Computed values

We ran LDA on Bi₃SbTe₄S₂ [Pm, no. 6] and found that its volume of the conventional unit cell (10 atoms) is 294.6 Å³ and its volume per atom is 29.46 Å³.
When alpha-quartz GeO₂ is calculated with rigid-ion Morse (force field), the cell volume (9 atoms) is 149.6 Å³.
When Al₄ZnAg [P6₃/mmc, no. 194] is calculated with r²SCAN, the unit cell volume is 191.3 Å³ and the number of formula units Z is 2.
When AlGe [F-43m] is calculated with r²SCAN, the conventional cell volume is 192.8 Å³ and the number of formula units Z is 4.
When Li5(O2)F3 [R3m] is calculated with r²SCAN, the cell volume V (hexagonal axes, 30 atoms) is 244.5 Å³.
We ran MACE-MPA-0 (machine-learned potential) on HgCu₂GeS₂Se₂ [P1, no. 1] and found that its volume of the unit cell (8 atoms) is 178.2 Å³.
We ran SevenNet-0 (machine-learned potential) on NbTl₂Br₂I₄ [I4/mmm, no. 139] (remark: doubtful: it relaxed to a cell whose proportions differ from the given one's by over 8%) and found that its conventional cell volume (18 atoms) is 715.4 Å³.
We ran GGA-PBEsol on HfCsF₃ [Pm-3m, no. 221] and found that its conventional cell volume is 84.19 Å³ and its number of atoms in the cell is 5.
When HgBaRbSb [F-43m, no. 216] is calculated with PET-MAD-S 1.6+D3(BJ) (machine-learned potential), the unit cell volume is 593.0 Å³ and the number of atoms in the cell is 16.
When Zr₄NO [Cmmm, no. 65] is calculated with r²SCAN, the conventional cell volume (Z = 2) is 192.9 Å³.
We ran GGA-PBEsol on Ni₃Pt₂ [C2/m, no. 12] and found that its unit cell volume is 123.9 Å³ and its number of atoms in the cell is 10.
We ran r²SCAN+rVV10 on Hg₂SSe [Cm, no. 8] and found that its cell volume V is 439.6 Å³, its number of formula units Z is 4 and its volume per atom is 27.48 Å³.
When Hg4Cu3 [I4/mmm] is calculated with HISS (remark: doubtful: it relaxed to a cell whose proportions differ from the given one's by over 8%), the unit cell volume (14 atoms) is 243.8 Å³ and the volume per atom is 17.42 Å³.
When ordered W₀.₅Mo₀.₅Pt [Pmmm, no. 47] is calculated with LDA, the cell volume V (4 atoms) is 58.69 Å³.
We ran GGA-PBEsol on MgZnAl4Se8 [F-43m] and found that its unit cell volume is 1207 Å³, its number of atoms in the cell is 56 and its volume per atom is 21.55 Å³.
We ran r²SCAN on IrMgPr₂O₆ [P2₁/c, no. 14] and found that its cell volume (20 atoms) is 246.0 Å³ and its volume per atom is 12.30 Å³.